Simulation summary

cubic Cu3 Te4 Ti1 in P4̄3m / r2SCAN+rVV10 / plasma energy 2.41 eV / RMS Fermi velocity 2.54 ×10⁵ m/s / resistivity–mean free path product (ρλ) 22.6 ×10⁻¹⁶ Ω m²
monoclinic Pb7 Se2 Te5 in C2/m / MACE-MPA-0 (machine-learned potential) / E_form -0.47 eV/atom
SrPtPoO6 in P312, (11-20) surface, 8.1 Å film / PBEsol (remark: doubtful: the cell isn't fully relaxed) / calculated band gap 0.13 eV
trigonal Ac1 Cs1 Li2 Sb2 in P3̄m1 / r2SCAN+rVV10 / formation energy relative to the convex hull 0.0 meV atom⁻¹ / atomization energy per atom 3.22 eV/atom / density 5.12 g/cc / SOC-corrected formation energy -0.977 eV/atom
tetragonal Ca1 Cu2 F8 in I422 / r2SCAN / conduction-band Fröhlich electron–phonon coupling constant 6.61 / hole Fröhlich parameter αh 8.07 / average ħω_LO 44 meV
hexagonal As1 Si1 V2 in P6̄m2 / r2SCAN / bulk elastic modulus 112 GPa
monoclinic Cu3 Rh1 Y3 in C2/m / r2SCAN / perceptual lightness L* 79 / color coordinate a* 0.00 / b* 5 / metric chroma C*ab 5
monoclinic Ag1 Au2 In2 Pd1 in C2 / r2SCAN (remark: doubtful: the cells may differ in a second way, such as a distortion that only some of them made, so their differences needn't come from the stated change) / N(E) within ~0.2 eV of EF 0.270 states/eV per atom / Hill-averaged shear modulus GH 20.40 GPa / modulus of elasticity (Hill average) 57.61 GPa
sulvanite (Cu₃VS₄), vanadium antisite on the Cu site / HSE06 / charge-state transition level (+/0) referenced to the VBM 0.67 eV / charge-state transition level (+/0) under the CBM 1.36 eV / charge-state transition level (0/−) referenced to the VBM 1.40 eV / charge-state transition level (0/−) under the CBM 0.64 eV
triclinic Ba1 Si1 Te3 in P1̄ / r2SCAN+D4 / V/N 36.3 A^3/atom
amorphous Si₀.₄N₀.₄O₀.₂, Sc on the Si site, site average / HSE06 (remark: this method missed its lab check in oxides; a learned potential made the glass; only 1 of 6 sites gave a value) / vertical (Franck–Condon) -1 → 0 transition level above the VBM 0.25 eV / vertical charge transition level below the CBM, charge -1 to 0 4.38 eV
tetragonal Mg1 Te2 Zn1 in I4̄2d, hole-type charge carriers / HSE06 + SOC / thermopower at room temperature for a doping level of 1e+18 cm⁻³ 496 μV K⁻¹ / thermopower at room temperature for a doping level of 1e+19 cm⁻³ 301 μV K⁻¹ / thermopower at room temperature for a doping level of 1e+20 cm⁻³ 127 μV K⁻¹ / thermopower at room temperature for a doping level of 1e+21 cm⁻³ 36 μV K⁻¹